First-principles data

indium chromium fluoride (InCrF3) (P-1) was studied in r2SCAN+U+rVV10 shifted to the HSE06 gap, where its direct optical absorption coefficient α at λ = 589 nm equals 0.00 per μm and its ideal solar cell efficiency for a 0.5 μm thick absorber with direct absorption only equals 15.8 %. FeSi-type OsSi (P213) was studied in r2SCAN shifted to the HSE06 gap+SOC, where its direct optical absorption coefficient α at λ = 589 nm equals 22 per μm and its ideal solar cell efficiency for a 0.5 μm thick absorber with direct absorption only equals 24.4 %. Within r2SCAN+rVV10 shifted to the HSE06 gap, barium strontium gold arsenide (BaSrAuAs) (F-43m) is found to have a direct optical absorption coefficient α at λ = 589 nm of 46 per μm and an ideal solar cell efficiency for a 0.5 μm thick absorber with direct absorption only of 19.1 %. LuN (Fm-3m) was studied in r2SCAN shifted to the HSE06 gap, where its direct optical absorption coefficient α at λ = 589 nm equals 20 per μm and its ideal solar cell efficiency for a 0.5 μm thick absorber with direct absorption only equals 13.1 %. Within r2SCAN shifted to the HSE06 gap+SOC, RbK2BiSe3 (P213) is found to have a direct optical absorption coefficient α at λ = 589 nm of 0.00 per μm and an ideal solar cell efficiency for a 0.5 μm thick absorber with direct absorption only of 9.9 %. Within r2SCAN shifted to the HSE06 gap, ScTa6Cl18 (R-3) is found to have a direct optical absorption coefficient α at λ = 589 nm of 1.7 per μm. Within r2SCAN shifted to the HSE06 gap, lithium technetium fluoride (LiTcF6) (Fm-3m) is found to have a direct optical absorption coefficient α at λ = 589 nm of 23 per μm and an ideal solar cell efficiency for a 0.5 μm thick absorber with direct absorption only of 7.7 %. cubic ZnIn2S4 (Fd-3m) was studied in r2SCAN shifted to the HSE06 gap, where its direct optical absorption coefficient α at λ = 589 nm equals 0.00 per μm and its ideal solar cell efficiency for a 0.5 μm thick absorber with direct absorption only equals 7.3 %. Within r2SCAN shifted to the HSE06 gap, TaMnIrGa (F-43m) is found to have a direct optical absorption coefficient α at λ = 589 nm of 6.9 per μm and an ideal solar cell efficiency for a 0.5 μm thick absorber with direct absorption only of 9.2 %.